Computed values

Q: What does the RPA on formation and cohesion (on r2SCAN's orbitals) give for Heusler GaPd₂Sc?
A: The atomisation energy per atom within the random phase approximation (RPA) is 4.36 eV atom⁻¹ and the formation energy E_f at the RPA level is -0.905 eV atom⁻¹.

Q: What does r2SCAN with HSE06 band edges give for a Li antisite on the Al site in cubic lithium aluminum nitride (Ia3̄, cubic)?
A: The ZPL (e⁻ capture at q = -1) is 2.27 eV, the Franck-Condon shift dFC for capture of an electron by a center of charge -1 is 0.59 eV, the mean phonon energy of the q → q − 1 electron-capture transition with q = -1 is 78 meV, the S (Huang–Rhys, lower bound) for e⁻ capture at q = -1 is 7.5, the classical activation energy for non-radiative electron capture by a centre of charge -1 is 1.21 eV and the PL peak position for radiative electron capture by the -1 charge state is 1.68 eV.

Q: What does RPA+ on HSE06's orbitals give for interstitial P diffusion in wurtzite aluminum nitride (q=-1) (remark: this method missed its lab check)?
A: The E_mig for diffusion in three dimensions is 1.48 eV.

Q: What does DFT-r2SCAN give for CrOSe (C2/m) (at 300 K)?
A: The lattice thermal conductivity is 19 W/(m K), the lattice thermal conductivity κl in the absence of isotopic disorder is 20 W/(m K), the lattice thermal conductivity at a grain size of 100 nm is 9.4 W/(m K), the thermal diffusivity due to phonons is 8.4 mm²/s, the CV is 2.24 MJ/(m³ K) and the heat-capacity-weighted anharmonic phonon linewidth as a percentage of frequency is 1.0.

Task: estimate the DFT-r2SCAN result for orthorhombic NiFe₂ (Cmcm, orthorhombic).
Answer: unscreened Drude plasma energy 6.57 eV, lowest principal unscreened plasma frequency 6.34 eV, lowest-energy plasmon 14.87 eV, plasmonic quality factor −ε1/ε2 at 633 nm 0.15, absorptance averaged over the solar spectrum in the opaque limit 34 % and visible transmittance T_vis at a film thickness of 10 nm 23 %

Q: What does vdW-DF3-opt2 give for Si2S3Se (Fmm2) (at 12 GPa)?
A: The calculated VBM–CBM gap is 0.00 eV.

Q: What does DFT-r2SCAN give for VIrP (Pnma)?
A: The shear modulus G is 113 GPa, the Young's modulus E is 291 GPa, the Poisson's ratio ν is 0.28, the ρ is 11.2 g cm⁻³, the bulk modulus of elasticity is 221 GPa and the universal anisotropy index A^U is 0.13.

Q: What does r2SCAN+SOC give for holes in Zn3O(SO4)2 (Cmcm)?
A: The thermopower S with 1e+18 carriers/cm³ at 900 K is 739 μV K⁻¹, the thermopower S with 1e+19 carriers/cm³ at 900 K is 541 μV K⁻¹, the thermopower S with 1e+20 carriers/cm³ at 900 K is 343 μV K⁻¹ and the thermopower S with 1e+21 carriers/cm³ at 900 K is 152 μV K⁻¹.

Q: What does r2SCAN+U give for rhombohedral IrFe₂MnO₆ (R3̄, rhombohedral)?
A: The largest atom-resolved magnetic moment is 3.88 μ_B, the saturation magnetic polarisation Js is 0.44 T and the magnetic energy difference ΔE = E_other − EFM (lowest-energy other order) is -168 meV per magnetic atom.

Q: What does DFT-PBEsol give for tetragonal HfSrSb (I4/mmm, tetragonal)?
A: The cell volume per atom is 28.3 Å³/atom.

Task: estimate the PBEsol+DMFT result for rhombohedral NbHf₃S₈ (R3̄m, rhombohedral).
Answer: maximum long-time d-shell magnetic moment in the paramagnetic phase 0.315 μ_B, largest equal-time local magnetic moment of any d shell 1.674 μ_B and effective mass enhancement 1.147

Q: What does r2SCAN+rVV10 give for a CuAlTe₂ (001)/Sr₃Ti₂O₇ (001) stack?
A: The smallest cross-interface atomic separation is 2.74 Å.